When Sc3AlGeO8 [Cm] is calculated with HSE06 (remark: doubtful: it includes the strain energy of another functional's geometry), the E_mix (ref. Al4GeO8 and Sc4GeO8, both C2/m) is 61.80 meV atom⁻¹.